DFT results

compound & space group & theory & conventional cell volume [Å³] & number of atoms in the cell \\
\hline
Nb$_6$Mo$_5$Ir & Immm & DFT (r2SCAN) & 397.4 & 24 \\